DFT results

scandium indium tantalum nitride (Sc₃In₃Ta₂N₄) [#166] was studied in the learned potential PET-MAD, at its own relaxed structure and not DFT's, where its V0 (MLIP-relaxed structure) equals 14.76 Å3/atom, its formation energy from a machine learning potential at its own optimized geometries equals -1.262 eV/atom and its formation energy with respect to competing phases, with relaxations and energies from the same ML interatomic potential equals 124 meV per atom. Within the learned potential PET-MAD, at its own relaxed structure and not DFT's, rubidium sodium barium hydride (RbNa₂BaH₅) [#47] is found to have a V0 (MLIP-relaxed structure) of 18.09 Å3/atom, a formation energy from a machine learning potential at its own optimized geometries of -0.335 eV/atom and a formation energy with respect to competing phases, with relaxations and energies from the same ML interatomic potential of 68 meV per atom. Within the learned potential PET-MAD, at its own relaxed structure and not DFT's, titanium technetium ruthenium arsenide (TiTcRuAs) [#129] is found to have a V0 (MLIP-relaxed structure) of 14.04 Å3/atom, a formation energy from a machine learning potential at its own optimized geometries of -0.510 eV/atom and a formation energy with respect to competing phases, with relaxations and energies from the same ML interatomic potential of 100 meV per atom. CoAlBO₄ [#82] was studied in the learned potential PET-OMATPES, at its own relaxed structure and not DFT's, where its V0 (MLIP-relaxed structure) equals 10.14 Å3/atom, its formation energy from a machine learning potential at its own optimized geometries equals -2.406 eV/atom and its formation energy with respect to competing phases, with relaxations and energies from the same ML interatomic potential equals 57 meV per atom. ScAsTe [P4/nmm] was studied in the learned potential PET-MAD, at its own relaxed structure and not DFT's, where its V0 (MLIP-relaxed structure) equals 22.08 Å3/atom, its formation energy from a machine learning potential at its own optimized geometries equals -1.106 eV/atom and its formation energy with respect to competing phases, with relaxations and energies from the same ML interatomic potential equals 61 meV per atom. Within the learned potential PET-OMATPES, at its own relaxed structure and not DFT's, intermetallic Ca₆Ni₈Zn₁₅ [#225] is found to have a V0 (MLIP-relaxed structure) of 16.22 Å3/atom, a formation energy from a machine learning potential at its own optimized geometries of -0.253 eV/atom and a formation energy with respect to competing phases, with relaxations and energies from the same ML interatomic potential of 54 meV per atom. Within the learned potential PET-OMat, at its own relaxed structure and not DFT's, neodymium silver arsenide (NdAg₅As₂) [#129] is found to have a V0 (MLIP-relaxed structure) of 19.88 Å3/atom, a formation energy from a machine learning potential at its own optimized geometries of -0.374 eV/atom and a formation energy with respect to competing phases, with relaxations and energies from the same ML interatomic potential of 11 meV per atom. lithium yttrium nickel nitride (Li₄YNi₂N₃) [#166] was studied in the learned potential PET-OMATPES, at its own relaxed structure and not DFT's, where its V0 (MLIP-relaxed structure) equals 11.13 Å3/atom, its formation energy from a machine learning potential at its own optimized geometries equals -0.652 eV/atom and its formation energy with respect to competing phases, with relaxations and energies from the same ML interatomic potential equals 80 meV per atom. NaIr₂O₄H [#11] was studied in the learned potential PET-MAD, at its own relaxed structure and not DFT's, where its V0 (MLIP-relaxed structure) equals 10.27 Å3/atom, its formation energy from a machine learning potential at its own optimized geometries equals -0.958 eV/atom and its formation energy with respect to competing phases, with relaxations and energies from the same ML interatomic potential equals 118 meV per atom. Within the learned potential PET-MAD, at its own relaxed structure and not DFT's, TlPo₂O₆ [#71] is found to have a V0 (MLIP-relaxed structure) of 13.09 Å3/atom and a formation energy from a machine learning potential at its own optimized geometries of -0.854 eV/atom.